Computed values

r²SCAN gives cubic AlNa2O6Os (space group Fm-3m, no. 225) a heat of formation of -1.90 eV per atom.